Crystal & Symmetry & Case & Method & Remark & Result \\
\hline
SrHfV2O8 & C2/m & electrons & r2SCAN + SOC & - & 900 K Seebeck coefficient when doped to 1e+18 carriers per cubic centimeter -688 μV K⁻¹; 900 K Seebeck coefficient when doped to 1e+19 carriers per cubic centimeter -490 μV K⁻¹; 900 K Seebeck coefficient when doped to 1e+20 carriers per cubic centimeter -294 μV K⁻¹; 900 K Seebeck coefficient when doped to 1e+21 carriers per cubic centimeter -114 μV K⁻¹ \\
BaAs2O6 & P-31m & electrons & r2SCAN + SOC & - & 900 K Seebeck coefficient when doped to 1e+18 carriers per cubic centimeter -546 μV K⁻¹; 900 K Seebeck coefficient when doped to 1e+19 carriers per cubic centimeter -350 μV K⁻¹; 900 K Seebeck coefficient when doped to 1e+20 carriers per cubic centimeter -167 μV K⁻¹ \\
Ca2 P2 Se6 & P2$_{1}$/c, #14 & conduction electrons & HSE06 + SOC & - & 900 K Seebeck coefficient when doped to 1e+18 carriers per cubic centimeter -751 μV K⁻¹; 900 K Seebeck coefficient when doped to 1e+19 carriers per cubic centimeter -553 μV K⁻¹; 900 K Seebeck coefficient when doped to 1e+20 carriers per cubic centimeter -355 μV K⁻¹; 900 K Seebeck coefficient when doped to 1e+21 carriers per cubic centimeter -160 μV K⁻¹ \\
barium borate & R3c, #161 & hole transport & r2SCAN + SOC & The holes are so heavy that they may hop rather than move in bands, which the calculation assumes & 900 K Seebeck coefficient when doped to 1e+18 carriers per cubic centimeter 780 μV K⁻¹; 900 K Seebeck coefficient when doped to 1e+19 carriers per cubic centimeter 582 μV K⁻¹; 900 K Seebeck coefficient when doped to 1e+20 carriers per cubic centimeter 383 μV K⁻¹; 900 K Seebeck coefficient when doped to 1e+21 carriers per cubic centimeter 180 μV K⁻¹ \\
S1 Se2 & P1, #1 & hole transport & r2SCAN + SOC & The undoped crystal's own electrons and holes change the coefficient by 10 μV/K or more up to 10¹⁸ per cm³ at 900 K, and the second set's often at heavier doping and lower temperature too. Those values hang on the gap, and on giving electrons and holes the same relaxation time. r2SCAN usually makes a gap too narrow. HSE06 gives these bands a gap of 1.95 eV & 900 K Seebeck coefficient when doped to 1e+18 carriers per cubic centimeter 757 μV K⁻¹; 900 K Seebeck coefficient when doped to 1e+19 carriers per cubic centimeter 585 μV K⁻¹; 900 K Seebeck coefficient when doped to 1e+20 carriers per cubic centimeter 388 μV K⁻¹; 900 K Seebeck coefficient when doped to 1e+21 carriers per cubic centimeter 196 μV K⁻¹ \\
lutetium carbodiimide & R-3c, #167 & conduction electrons & r2SCAN + SOC & - & 900 K Seebeck coefficient when doped to 1e+18 carriers per cubic centimeter -817 μV K⁻¹; 900 K Seebeck coefficient when doped to 1e+19 carriers per cubic centimeter -618 μV K⁻¹; 900 K Seebeck coefficient when doped to 1e+20 carriers per cubic centimeter -420 μV K⁻¹; 900 K Seebeck coefficient when doped to 1e+21 carriers per cubic centimeter -224 μV K⁻¹ \\
Ca3 Ga3 O14 Sb1 Si2 & P321, #150 & hole transport & r2SCAN + SOC & The holes are so heavy that they may hop rather than move in bands, which the calculation assumes & 900 K Seebeck coefficient when doped to 1e+18 carriers per cubic centimeter 879 μV K⁻¹; 900 K Seebeck coefficient when doped to 1e+19 carriers per cubic centimeter 681 μV K⁻¹; 900 K Seebeck coefficient when doped to 1e+20 carriers per cubic centimeter 482 μV K⁻¹; 900 K Seebeck coefficient when doped to 1e+21 carriers per cubic centimeter 283 μV K⁻¹ \\
β-K2Te2 & P63/mmc & holes & HSE06 + SOC & - & 900 K Seebeck coefficient when doped to 1e+18 carriers per cubic centimeter 596 μV K⁻¹; 900 K Seebeck coefficient when doped to 1e+19 carriers per cubic centimeter 403 μV K⁻¹; 900 K Seebeck coefficient when doped to 1e+20 carriers per cubic centimeter 216 μV K⁻¹ \\
B1 Co1 W1 & Pnma, #62 & conduction electrons & r2SCAN + SOC & The undoped crystal's own electrons and holes change the coefficient by 10 μV/K or more up to 10²¹ per cm³ at 300 K, up to 10²¹ at 600 K and up to 10²¹ at 900 K, and the second set's often at heavier doping and lower temperature too. Those values hang on the overlap, and on giving electrons and holes the same relaxation time. r2SCAN can close a real gap. HSE06 gives these bands no gap & 900 K Seebeck coefficient when doped to 1e+18 carriers per cubic centimeter -11 μV K⁻¹; 900 K Seebeck coefficient when doped to 1e+19 carriers per cubic centimeter -11 μV K⁻¹; 900 K Seebeck coefficient when doped to 1e+20 carriers per cubic centimeter -12 μV K⁻¹; 900 K Seebeck coefficient when doped to 1e+21 carriers per cubic centimeter -22 μV K⁻¹ \\
potassium thiotellurite & P2$_{1}$/c, #14 & conduction electrons & r2SCAN + SOC & - & 900 K Seebeck coefficient when doped to 1e+18 carriers per cubic centimeter -690 μV K⁻¹; 900 K Seebeck coefficient when doped to 1e+19 carriers per cubic centimeter -491 μV K⁻¹; 900 K Seebeck coefficient when doped to 1e+20 carriers per cubic centimeter -291 μV K⁻¹; 900 K Seebeck coefficient when doped to 1e+21 carriers per cubic centimeter -86 μV K⁻¹ \\
Ag2HgSnSe3S & Cm & electrons & HSE06 + SOC & - & 900 K Seebeck coefficient when doped to 1e+18 carriers per cubic centimeter -280 μV K⁻¹; 900 K Seebeck coefficient when doped to 1e+19 carriers per cubic centimeter -172 μV K⁻¹; 900 K Seebeck coefficient when doped to 1e+20 carriers per cubic centimeter -68 μV K⁻¹ \\
ZnBeTe2 & Pmn21 & holes & HSE06 + SOC & - & 900 K Seebeck coefficient when doped to 1e+18 carriers per cubic centimeter 597 μV K⁻¹; 900 K Seebeck coefficient when doped to 1e+19 carriers per cubic centimeter 401 μV K⁻¹; 900 K Seebeck coefficient when doped to 1e+20 carriers per cubic centimeter 216 μV K⁻¹; 900 K Seebeck coefficient when doped to 1e+21 carriers per cubic centimeter 74 μV K⁻¹ \\
Au1 Co1 S2 & R-3m, #166 & hole transport & HSE06 + SOC & - & 900 K Seebeck coefficient when doped to 1e+18 carriers per cubic centimeter 596 μV K⁻¹; 900 K Seebeck coefficient when doped to 1e+19 carriers per cubic centimeter 416 μV K⁻¹; 900 K Seebeck coefficient when doped to 1e+20 carriers per cubic centimeter 234 μV K⁻¹; 900 K Seebeck coefficient when doped to 1e+21 carriers per cubic centimeter 103 μV K⁻¹ \\
Ca3 Si4 Sr5 & Pm, #6 & hole transport & HSE06 + SOC & - & 900 K Seebeck coefficient when doped to 1e+18 carriers per cubic centimeter 95 μV K⁻¹; 900 K Seebeck coefficient when doped to 1e+19 carriers per cubic centimeter 487 μV K⁻¹; 900 K Seebeck coefficient when doped to 1e+20 carriers per cubic centimeter 309 μV K⁻¹; 900 K Seebeck coefficient when doped to 1e+21 carriers per cubic centimeter 137 μV K⁻¹ \\
B1 thulium antimonide & - & hole transport & HSE06 & - & 900 K Seebeck coefficient when doped to 1e+18 carriers per cubic centimeter -13 μV K⁻¹; 900 K Seebeck coefficient when doped to 1e+19 carriers per cubic centimeter -13 μV K⁻¹; 900 K Seebeck coefficient when doped to 1e+20 carriers per cubic centimeter -11 μV K⁻¹; 900 K Seebeck coefficient when doped to 1e+21 carriers per cubic centimeter 12 μV K⁻¹ \\
Pt4 Sb4 Zr3 & I-42m, #121 & hole transport & HSE06 + SOC & - & 900 K Seebeck coefficient when doped to 1e+18 carriers per cubic centimeter 704 μV K⁻¹; 900 K Seebeck coefficient when doped to 1e+19 carriers per cubic centimeter 509 μV K⁻¹; 900 K Seebeck coefficient when doped to 1e+20 carriers per cubic centimeter 314 μV K⁻¹; 900 K Seebeck coefficient when doped to 1e+21 carriers per cubic centimeter 135 μV K⁻¹ \\
C$_{6}$H$_{10}$CdCl$_{4}$N$_{2}$ & P2$_{1}$/c, #14 & conduction electrons & HSE06 + SOC & - & 900 K Seebeck coefficient when doped to 1e+18 carriers per cubic centimeter -628 μV K⁻¹; 900 K Seebeck coefficient when doped to 1e+19 carriers per cubic centimeter -430 μV K⁻¹; 900 K Seebeck coefficient when doped to 1e+20 carriers per cubic centimeter -234 μV K⁻¹; 900 K Seebeck coefficient when doped to 1e+21 carriers per cubic centimeter -54 μV K⁻¹ \\
Sb1 Sc1 Se3 & P2$_{1}$/m, #11 & hole transport & r2SCAN + SOC & The undoped crystal's own electrons and holes change the coefficient by 10 μV/K or more up to 10¹⁸ per cm³ at 900 K, and the second set's often at heavier doping and lower temperature too. Those values hang on the gap, and on giving electrons and holes the same relaxation time. r2SCAN usually makes a gap too narrow. HSE06 gives these bands a gap of 1.08 eV & 900 K Seebeck coefficient when doped to 1e+18 carriers per cubic centimeter 308 μV K⁻¹; 900 K Seebeck coefficient when doped to 1e+19 carriers per cubic centimeter 367 μV K⁻¹; 900 K Seebeck coefficient when doped to 1e+20 carriers per cubic centimeter 186 μV K⁻¹; 900 K Seebeck coefficient when doped to 1e+21 carriers per cubic centimeter 52 μV K⁻¹ \\
K6 O7 Si2 & P2$_{1}$/c, #14 & hole transport & HSE06 + SOC & The holes are so heavy that they may hop rather than move in bands, which the calculation assumes & 900 K Seebeck coefficient when doped to 1e+18 carriers per cubic centimeter 822 μV K⁻¹; 900 K Seebeck coefficient when doped to 1e+19 carriers per cubic centimeter 624 μV K⁻¹; 900 K Seebeck coefficient when doped to 1e+20 carriers per cubic centimeter 425 μV K⁻¹; 900 K Seebeck coefficient when doped to 1e+21 carriers per cubic centimeter 224 μV K⁻¹ \\
LiCa4B3N6 & Im-3m & holes & r2SCAN + SOC & - & 900 K Seebeck coefficient when doped to 1e+18 carriers per cubic centimeter 713 μV K⁻¹; 900 K Seebeck coefficient when doped to 1e+19 carriers per cubic centimeter 514 μV K⁻¹; 900 K Seebeck coefficient when doped to 1e+20 carriers per cubic centimeter 319 μV K⁻¹; 900 K Seebeck coefficient when doped to 1e+21 carriers per cubic centimeter 142 μV K⁻¹ \\
Ag1 Cd1 Cu1 Ge1 Se4 & I-4, #82 & conduction electrons & r2SCAN + SOC & The undoped crystal's own electrons and holes change the coefficient by 10 μV/K or more up to 10¹⁸ per cm³ at 600 K and up to 10¹⁹ at 900 K, and the second set's often at heavier doping and lower temperature too. Those values hang on the gap, and on giving electrons and holes the same relaxation time. r2SCAN usually makes a gap too narrow. HSE06 gives these bands a gap of 0.76 eV & 900 K Seebeck coefficient when doped to 1e+18 carriers per cubic centimeter -86 μV K⁻¹; 900 K Seebeck coefficient when doped to 1e+19 carriers per cubic centimeter -111 μV K⁻¹; 900 K Seebeck coefficient when doped to 1e+20 carriers per cubic centimeter -96 μV K⁻¹ \\
CuTaF6 & R-3 & holes & r2SCAN + SOC & The undoped crystal's own electrons and holes change the coefficient by 10 μV/K or more up to 10¹⁹ per cm³ at 900 K, and the second set's often at heavier doping and lower temperature too. Those values hang on the gap, and on giving electrons and holes the same relaxation time. r2SCAN usually makes a gap too narrow. HSE06 gives these bands a gap of 2.69 eV; The holes are so heavy that they may hop rather than move in bands, which the calculation assumes & 900 K Seebeck coefficient when doped to 1e+18 carriers per cubic centimeter 314 μV K⁻¹; 900 K Seebeck coefficient when doped to 1e+19 carriers per cubic centimeter 611 μV K⁻¹; 900 K Seebeck coefficient when doped to 1e+20 carriers per cubic centimeter 503 μV K⁻¹; 900 K Seebeck coefficient when doped to 1e+21 carriers per cubic centimeter 304 μV K⁻¹ \\
Ge7 Si25 & P1, #1 & conduction electrons & HSE06 + SOC & - & 900 K Seebeck coefficient when doped to 1e+18 carriers per cubic centimeter -602 μV K⁻¹; 900 K Seebeck coefficient when doped to 1e+19 carriers per cubic centimeter -449 μV K⁻¹; 900 K Seebeck coefficient when doped to 1e+20 carriers per cubic centimeter -256 μV K⁻¹; 900 K Seebeck coefficient when doped to 1e+21 carriers per cubic centimeter -94 μV K⁻¹ \\
Th2N2Te & I4/mmm & electrons & r2SCAN + SOC & - & 900 K Seebeck coefficient when doped to 1e+18 carriers per cubic centimeter -815 μV K⁻¹; 900 K Seebeck coefficient when doped to 1e+19 carriers per cubic centimeter -616 μV K⁻¹; 900 K Seebeck coefficient when doped to 1e+20 carriers per cubic centimeter -418 μV K⁻¹; 900 K Seebeck coefficient when doped to 1e+21 carriers per cubic centimeter -221 μV K⁻¹ \\
Sn2GeF8 & C2/m & electrons & r2SCAN + SOC & - & 900 K Seebeck coefficient when doped to 1e+18 carriers per cubic centimeter -761 μV K⁻¹; 900 K Seebeck coefficient when doped to 1e+19 carriers per cubic centimeter -563 μV K⁻¹; 900 K Seebeck coefficient when doped to 1e+20 carriers per cubic centimeter -365 μV K⁻¹; 900 K Seebeck coefficient when doped to 1e+21 carriers per cubic centimeter -170 μV K⁻¹ \\
aluminum tetraoxycarbide & Cmc2$_{1}$, #36 & hole transport & r2SCAN + SOC & The holes are so heavy that they may hop rather than move in bands, which the calculation assumes & 900 K Seebeck coefficient when doped to 1e+18 carriers per cubic centimeter 885 μV K⁻¹; 900 K Seebeck coefficient when doped to 1e+19 carriers per cubic centimeter 686 μV K⁻¹; 900 K Seebeck coefficient when doped to 1e+20 carriers per cubic centimeter 488 μV K⁻¹; 900 K Seebeck coefficient when doped to 1e+21 carriers per cubic centimeter 289 μV K⁻¹ \\
barium monoxide & P6$_{3}$/mmc, #194 & hole transport & HSE06 + SOC & - & 900 K Seebeck coefficient when doped to 1e+18 carriers per cubic centimeter 808 μV K⁻¹; 900 K Seebeck coefficient when doped to 1e+19 carriers per cubic centimeter 609 μV K⁻¹; 900 K Seebeck coefficient when doped to 1e+20 carriers per cubic centimeter 412 μV K⁻¹; 900 K Seebeck coefficient when doped to 1e+21 carriers per cubic centimeter 221 μV K⁻¹ \\
ScZn3P3 & P63/mmc & holes & r2SCAN + SOC & The undoped crystal's own electrons and holes change the coefficient by 10 μV/K or more up to 10¹⁹ per cm³ at 600 K and up to 10²⁰ at 900 K, and the second set's often at heavier doping and lower temperature too. Those values hang on the gap, and on giving electrons and holes the same relaxation time. r2SCAN usually makes a gap too narrow & 900 K Seebeck coefficient when doped to 1e+20 carriers per cubic centimeter 174 μV K⁻¹; 900 K Seebeck coefficient when doped to 1e+21 carriers per cubic centimeter 89 μV K⁻¹ \\
magnesium boron nitride & P4/mmm, #123 & hole transport & HSE06 + SOC & - & 900 K Seebeck coefficient when doped to 1e+18 carriers per cubic centimeter 787 μV K⁻¹; 900 K Seebeck coefficient when doped to 1e+19 carriers per cubic centimeter 606 μV K⁻¹; 900 K Seebeck coefficient when doped to 1e+20 carriers per cubic centimeter 408 μV K⁻¹; 900 K Seebeck coefficient when doped to 1e+21 carriers per cubic centimeter 211 μV K⁻¹ \\
O4 Sr3 Zn1 & Cmmm, #65 & conduction electrons & r2SCAN + SOC & - & 900 K Seebeck coefficient when doped to 1e+18 carriers per cubic centimeter -502 μV K⁻¹; 900 K Seebeck coefficient when doped to 1e+19 carriers per cubic centimeter -306 μV K⁻¹; 900 K Seebeck coefficient when doped to 1e+20 carriers per cubic centimeter -132 μV K⁻¹ \\
diindium triselenide & Imm2, #44 & hole transport & r2SCAN + SOC & The undoped crystal's own electrons and holes change the coefficient by 10 μV/K or more up to 10¹⁸ per cm³ at 600 K and up to 10¹⁹ at 900 K, and the second set's often at heavier doping and lower temperature too. Those values, of which some even have their sign reversed, hang on the gap, and on giving electrons and holes the same relaxation time. r2SCAN usually makes a gap too narrow. HSE06 gives these bands a gap of 1.14 eV & 900 K Seebeck coefficient when doped to 1e+18 carriers per cubic centimeter -25 μV K⁻¹; 900 K Seebeck coefficient when doped to 1e+19 carriers per cubic centimeter 455 μV K⁻¹; 900 K Seebeck coefficient when doped to 1e+20 carriers per cubic centimeter 286 μV K⁻¹; 900 K Seebeck coefficient when doped to 1e+21 carriers per cubic centimeter 101 μV K⁻¹ \\
IrSF & P3m1 & holes & r2SCAN + SOC & The undoped crystal's own electrons and holes change the coefficient by 10 μV/K or more up to 10¹⁸ per cm³ at 900 K, and the second set's often at heavier doping and lower temperature too. Those values hang on the gap, and on giving electrons and holes the same relaxation time. r2SCAN usually makes a gap too narrow. HSE06 gives these bands a gap of 1.90 eV & 900 K Seebeck coefficient when doped to 1e+18 carriers per cubic centimeter 561 μV K⁻¹; 900 K Seebeck coefficient when doped to 1e+19 carriers per cubic centimeter 492 μV K⁻¹; 900 K Seebeck coefficient when doped to 1e+20 carriers per cubic centimeter 299 μV K⁻¹; 900 K Seebeck coefficient when doped to 1e+21 carriers per cubic centimeter 134 μV K⁻¹ \\